Within MS2, B1 YbTe is found to have a cell volume V of 236.0 Å³ and a number of formula units Z of 4.